Within r2SCAN, NaP<sub>2</sub> [C2/m, No. 12] (at 300 K) is found to have a phononic part of the thermal conductivity for heat flow along the crystallographic a axis of 1.4 W/m·K, a b-direction phonon thermal conductivity k<sub>ph</sub> of 6.6 W/m·K and a κ<sub>L</sub> along c of 1.6 W/m·K.